First-principles data

[GGA-PBE] phase V sodium sulfate: volume of the conventional unit cell (56 atoms) = 736.3 Å³, volume per atom = 13.15 Å³
[GGA-PBEsol] trigonal AgCsF₆Pt (space group P312, No. 149): unit-cell volume (Z = 1) = 186.5 Å³
[DFT-LDA] trigonal O₉ReW₂ (space group P3̄m1, No. 164): unit cell volume = 161.6 Å³, number of formula units Z = 1, volume per atom = 13.47 Å³
[r2SCAN+rVV10] orthorhombic In₄SeTe₃ (space group Pmn2₁, No. 31): unit cell volume = 585.0 Å³, number of formula units Z = 2
[r²SCAN] BiInO4 (space group P2/c): cell volume V = 156.7 Å³, number of atoms in the cell = 12, volume per atom = 13.06 Å³
[r2SCAN+SOC] tetragonal BiGa₂Sb (space group P4̄m2, No. 115): unit cell volume = 122.0 Å³, number of formula units Z = 1
[r2SCAN+rVV10] cubic CdPbS₂ (space group Fd3̄m, No. 227): unit cell volume (Z = 16) = 1469 Å³
[GGA-PBE] orthorhombic B₆Os₃Ta₈ (space group Cmmm, No. 65): conventional cell volume = 431.5 Å³, number of formula units Z = 2, volume per atom = 12.69 Å³
[SevenNet-l3i5 (machine-learned potential)] Mg2PbO4 (space group Fd-3m): conventional cell volume = 697.3 Å³, number of atoms in the cell = 56
[r²SCAN] orthorhombic Al₆NbTi (space group Cmmm, No. 65): conventional cell volume = 251.5 Å³, number of formula units Z = 2
[GGA-PBEsol] tetragonal Li₂Sn₂Y (space group P4/nmm, No. 129): unit cell volume (10 atoms) = 210.8 Å³, volume per atom = 21.08 Å³
[r2SCANh] hexagonal Cd₂O₈Pb₃ (space group P6₃mc, No. 186): unit cell volume = 382.2 Å³, number of formula units Z = 2
[r²SCAN] monoclinic O₆SbScSr₂: unit cell volume = 260.6 Å³, number of formula units Z = 2
[GGA-PBEsol] LaScV2O8 (space group I-4m2): volume of the conventional unit cell = 319.1 Å³, number of formula units Z = 2, volume per atom = 13.29 Å³
[r²SCAN] tetragonal CdCl₄Cu₂ (space group I4̄2m, No. 121): cell volume (14 atoms) = 324.4 Å³, volume per atom = 23.17 Å³
[r²SCAN] Sc2AlN3 (space group Pmmm): volume of the conventional unit cell = 125.4 Å³, number of atoms in the cell = 12
[GGA-PBE] hexagonal HfN₂Ta (space group P6̄m2, No. 187): cell volume V = 44.13 Å³, number of formula units Z = 1
[r2SCAN+rVV10] rhombohedral Ce₃GeK₃S₈ (space group R3̄m, No. 166): unit-cell volume (hexagonal axes, 45 atoms) = 1254 Å³, volume per atom = 27.86 Å³
[PET-OMAD-S (machine-learned potential)] tetragonal In₃Sc₄Te₄Y (space group I4mm, No. 107): cell volume = 634.5 Å³, number of formula units Z = 2
[r²SCAN] rhombohedral AlGaO₂ (space group R3̄m, No. 166): volume of the conventional unit cell (hexagonal axes, 12 atoms) = 123.6 Å³, volume per atom = 10.30 Å³
[r²SCAN] monoclinic AgCuPdSn (space group Pm, No. 6): unit cell volume = 130.5 Å³, number of formula units Z = 2
[r2SCAN+U] RbTl2NpF8 (space group I-4m2): cell volume = 455.5 Å³, number of formula units Z = 2
[r²SCAN] tetragonal FO₃SrV (space group P4/nmm, No. 129): volume of the unit cell = 155.4 Å³, number of formula units Z = 2, volume per atom = 12.95 Å³
[rVV10] t-hafnium oxide: conventional cell volume = 68.38 Å³, number of atoms in the cell = 6